DFT results

Cd5HgSe4Te2 (P3m1) | r2SCAN+rVV10 (remark: doubtful: the gap is so narrow that the bands may be crossed or inverted) | computed smallest direct gap: 0.121 eV